Simulation summary

Calculations on a film of chalcopyrite AgAlTe2 (110) on zircon-type ZrSiO4 (110) with r2SCAN+rVV10 yield a separation work of 0.57 J/m^2, a shortest nearest-neighbour distance across the interface of 1.81 Å and an interface dipole barrier of 0.32 eV.

Calculations on a film of cubic KBr (100) on orthorhombic Cu2CdGeS4 (110) with r2SCAN+rVV10 yield a separation work of 0.284 J/m^2, a shortest nearest-neighbour distance across the interface of 2.71 Å and an interface dipole barrier of -0.845 eV.

With r2SCAN+rVV10, we obtain for Fm-3m TiN(100) on P63mc CdS(10-10) (remark: this method failed a lab check: work of separation) a separation work of 0.674 J/m^2.

With r2SCAN+rVV10, we obtain for a film of SiC (110) (F-43m) on cubic TiNiSn (110), coincidence cell 2 a separation work of 3.20 J/m^2, a shortest nearest-neighbour distance across the interface of 2.03 Å and an interface dipole barrier of 0.837 eV.

Calculations on a film of bcc Na (110) on hexagonal MoS2 (0001) with r2SCAN+rVV10 (remark: this method failed a lab check: work of separation) yield a separation work of 0.75 J/m^2.